HfMo2 on CdZnTe2(001) / r²SCAN / interfacial energy σ 0.73 J m-2
Ba5Bi2O2 (P4/mmm) / r²SCAN + spin-orbit coupling (remark: The undoped crystal's own electrons and holes change the coefficient by 10 μV/K or more up to 10¹⁸ per cm³ at 300 K, up to 10¹⁹ at 600 K and up to 10¹⁹ at 900 K, and the second set's often at heavier doping and lower temperature too. Those values hang on the gap, and on giving electrons and holes the same relaxation time. r2SCAN usually makes a gap too narrow. HSE06 gives these bands a gap of 0.16 eV) / σ_a/τ (undoped, 300 K) 0.31 ×10¹⁸ per Ω m s / σ_a/τ (undoped, 900 K) 2.1 ×10¹⁸ per Ω m s / σ_cc/τ at zero doping and T = 300 K 0.40 ×10¹⁸ per Ω m s / σ_cc/τ at zero doping and T = 600 K 1.5 ×10¹⁸ per Ω m s / σ_cc/τ at zero doping and T = 900 K 3.1 ×10¹⁸ per Ω m s
AgBO2 (I-42d), at 600 K / r²SCAN / 50% thermal conductivity accumulation frequency 96 cm⁻¹ / 90% thermal conductivity accumulation frequency 540 cm⁻¹
ScSnTe (P4/nmm), at 4 GPa / r²SCAN / lowest ω_opt(Γ) (< 0 if imaginary) 48.84 cm⁻¹
α-YSF (P4/nmm), Mg on Y's site / r²SCAN with HSE06 band edges (remark: further charges may be stable) / no. of unpaired electrons for defect charge 0 1 / no. of unpaired electrons for defect charge -1 0.00
CsInHgSe2 (Cmme) / r²SCAN+SOC / average volume per atom 36.1 Å3/atom
orthorhombic In4 Sr1 Zn1 (Cmcm) / r²SCAN / second-order elastic constant C11 62.2 GPa / second-order elastic constant C12 32.4 GPa / second-order elastic constant C13 39.7 GPa / second-order elastic constant C22 68.8 GPa / second-order elastic constant C23 24.6 GPa / second-order elastic constant C33 69.0 GPa
monoclinic Hg1 Pd5 (C2/m) / GGA-PBEsol (remark: without LO-TO splitting) / highest Γ-point phonon frequency 213 cm⁻¹
Nb4W3 (R-3m) / r²SCAN / average volume per atom 16.9 Å3/atom
hexagonal As1 Rb2 Sb1 Zn2 (P-6m2) / r²SCAN+rVV10 / mean Bader charge on rubidium atoms 0.75 e / mean Bader charge on zinc atoms 0.26 e / mean Bader charge on antimony atoms -0.89 e / mean Bader charge on arsenic atoms -1.12 e
In2O3 (Ia-3), N migration by the vacancy mechanism, bixbyite, on O's site, paired with a vacancy of O, charge +1 / r²SCAN / E_m (3D) 1.66 eV / energy of the highest saddle point for an impurity jump 1.40 eV
lanthanum hafnate (110) covered by niobium-germanium(110) / r²SCAN+rVV10 / shortest interatomic distance across the interface 2.09 Å / interface dipole barrier 1.12 eV